{"compound": "monoclinic Ca5P8", "space_group": "C2/m", "method": "r2SCAN", "bulk over shear modulus": 1.36, "longitudinal sound speed [km/s]": 6.63, "transverse sound speed [km/s]": 4.04, "mean sound speed [km/s]": 4.46, "Debye temperature [K]": 471, "minimum lattice thermal conductivity [W/(m K)]": 1.0}
{"compound": "BaCF", "space_group": "C2/m", "system": "-1.2% biaxial strain in the (001) plane", "method": "PBEsol", "energy relative to the unstrained cell [meV/atom]": 1.578, "mean in-plane stress, positive in tension [GPa]": -1.028}
{"compound": "orthorhombic Li2Al2Si3O10·2H2O", "space_group": "Fdd2", "method": "r2SCAN", "highest phonon frequency [cm-1]": 3737, "mean phonon frequency [cm-1]": 695, "Debye temperature of the mean phonon frequency [K]": 1332, "widest phonon gap [cm-1]": 1836, "zero point energy [meV/atom]": 129.2, "isochoric specific heat at 298 K [J/(g K)]": 0.987}
{"compound": "marrite (AgPbAsS3)", "system": "Tl_Pb, growth conditions most conducive to defect formation", "method": "r2SCAN with HSE06 band edges", "formation energy with Fermi level at valence band top (charge +1) [eV]": 0.34, "formation energy with Fermi level at valence band top (charge 0) [eV]": 0.66, "formation energy with Fermi level at valence band top (charge -1) [eV]": 1.01}
{"compound": "monoclinic C9H15CoNO7P2", "space_group": "Cc", "method": "r2SCAN+rVV10", "bulk modulus [GPa]": 29}
{"compound": "hexagonal ScNb3S6", "space_group": "P6322", "method": "r2SCAN", "mean Bader basin volume (Sc) [Å³]": 10.3, "mean Bader basin volume (Nb) [Å³]": 13.4, "mean Bader basin volume (S) [Å³]": 23.2}
{"compound": "CoRuRh2", "space_group": "Pmmm", "method": "r2SCAN", "volume [Å³ per atom]": 13}
{"compound": "monoclinic K2Tl3GaI6", "space_group": "C2/m", "method": "r2SCAN+rVV10", "field gradient Vzz (K) [×10²¹ V/m²]": 0.16, "field gradient's asymmetry (K)": 0.88, "quadrupole coupling size (K) [MHz]": 0.234, "highest NQR line (K) [MHz]": 0.131, "field gradient Vzz (Ga) [×10²¹ V/m²]": -0.69, "field gradient's asymmetry (Ga)": 0.40}
{"compound": "orthorhombic Cd2PuO5", "space_group": "Cmcm", "method": "r2SCAN+U", "volume [Å³ per atom]": 16}
{"compound": "tetragonal Rh5CuZn4", "space_group": "P4/mmm", "method": "r2SCAN", "wavelength (dip in reflectance) [nm]": 600, "reflectance (dip in reflectance) [%]": 49}
{"compound": "tetragonal Pd3PtSe4", "space_group": "P42/m", "method": "r2SCAN", "volume [Å³ per atom]": 20}
{"compound": "monoclinic In2Sn", "space_group": "C2/m", "method": "LDA", "remark": "doubtful", "density of states within about 0.2 eV of the Fermi level [states/eV per atom]": 0.445}
{"compound": "WCo2GeSi2", "space_group": "P4mm", "method": "PET-OMat-S (machine-learned potential)", "lowest optical phonon at the zone centre (negative if imaginary) [cm⁻¹]": 65.17}
{"compound": "rhombohedral HgCd3S3Te", "space_group": "R3m", "method": "PET-MAD-S 1.6 (machine-learned potential)", "volume [Å³ per atom]": 28}
{"compound": "triclinic C12H7CuF5N", "space_group": "P-1", "method": "HSE06", "calculated least direct gap [eV]": 3.27, "calculated band gap with spin-orbit coupling [eV]": 3.26}
{"compound": "tetragonal Ca4GaSb", "space_group": "P4/mmm", "system": "v_Ca⁰, 24-atom simulation cell, with respect to the elemental phases", "method": "PBEsol", "formation energy [eV]": 1.7}
{"compound": "orthorhombic SrIn2Se2S2", "space_group": "Cccm", "system": "300 K", "method": "r2SCAN+rVV10", "lattice thermal conductivity [W/(m K)]": 2.3, "isotopically pure lattice thermal conductivity [W/(m K)]": 2.3, "lattice thermal conductivity in 100 nm grains [W/(m K)]": 1.5, "lattice thermal diffusivity [mm²/s]": 1.6, "isochoric heat capacity [MJ/(m³ K)]": 1.43, "heat capacity weighted anharmonic linewidth percent of frequency": 2.5}
{"compound": "rhombohedral Y2PTe", "space_group": "R3m", "system": "S_P, 25% S doping", "method": "r2SCAN", "density of states within about 0.4 eV of the Fermi level [states/eV per atom]": 0.407}
{"compound": "Nb4MoSb4", "space_group": "I4/m", "method": "r2SCAN", "bulk modulus [GPa]": 93}
{"compound": "cubic Cu6TaNbSe8", "space_group": "F-43m", "system": "Mg_Cu", "method": "r2SCAN with HSE06 band edges", "remark": "further charges may be stable", "transition level above valence band (+1/0) [eV]": 1.42, "transition level below conduction band (+1/0) [eV]": 0.88}
{"compound": "orthorhombic InTaO4", "space_group": "Cmcm", "method": "HSE06+BSE", "binding energy of the lowest direct exciton [eV]": 0.535, "refractive index at 589 nm with excitons": 1.963}
{"compound": "rhombohedral Mg3Pb4S7", "space_group": "R-3m", "system": "uniaxial [0001] strain of +2.25%", "method": "r2SCAN", "mean transverse strain [%]": -0.714}
{"compound": "hexagonal Ba3Fe2TiO9", "space_group": "P63mc", "method": "r2SCAN+U", "magnetic moment [μB per atom]": 0.0}
{"compound": "Cs2NaAsO4", "space_group": "P21/m", "method": "r2SCAN", "rms displacement at 298 K (Cs, a) [Å]": 0.145, "rms displacement at 298 K (Cs, b) [Å]": 0.139, "rms displacement at 298 K (Cs, c) [Å]": 0.130, "rms displacement at 298 K (Na, a) [Å]": 0.119, "rms displacement at 298 K (Na, b) [Å]": 0.125, "rms displacement at 298 K (Na, c) [Å]": 0.124}